Computed values

| Crystal | Space group | Theory | Calculated band-gap energy [eV] |
|---|---|---|---|
| NiSc2InMg | Cmcm | HSE12s | 0.00 |